* HgLi₂SiTe₄ [I4̄2m]: r²SCAN+rVV10 net magnetic moment 0.0 μB per atom
* AlNb₄C₃ [P6₃/mmc]: PBE0 volume 13 Å³ per atom